Simulation summary

Task: estimate the r2SCAN+rVV10 result for the interface between Tl(0001) and diamond-structured C(001).
Answer: interface distance d_int 2.10 Å